| Formula | Space group | Functional | Result |
|---|---|---|---|
| Na2PtO3 | #12 | PBEsol | shear modulus (Hill average) 55.22 GPa; Young's modulus (Hill average) 140.9 GPa; Poisson's ratio (Hill average) 0.276; longitudinal speed of sound in a polycrystal 5.010 km/s; transverse speed of sound in a polycrystal 2.787 km/s |
| CrZnAl2 | #119 | PBEsol | lowest optical phonon at the zone centre (negative if imaginary) 187.7 cm⁻¹ |